When Li2Mg3SnP4 (I-42m) is calculated with r²SCAN, the atomic volume is 20.9 A^3/atom.
We ran r²SCAN on Sr6ScRu2O12 (C2/m, monoclinic) and found that its atomic volume is 14.1 A^3/atom.
When Ga2Al3Se8 (C2/m) is calculated with MACE-MPA-0 (machine-learned potential), the atomic volume is 22.8 A^3/atom.
We ran r²SCAN on PbGe2O6 (P-31m, trigonal) and found that its atomic volume is 10.8 A^3/atom.
When Cu3AlGa2Te6 (Cm, monoclinic) (Cm ordering, 53% unlike pairs) is calculated with PBEsol, the atomic volume is 26.8 A^3/atom.
When NbCu2Ag (P4/mmm, tetragonal) is calculated with WC, the atomic volume is 14.4 A^3/atom.
When FeSc2RuTe6 (F222) is calculated with r²SCAN+rVV10, the atomic volume is 26.6 A^3/atom.
We ran r²SCAN+rVV10 on KCeMnTe3 (Cmcm, orthorhombic) and found that its atomic volume is 34.9 A^3/atom.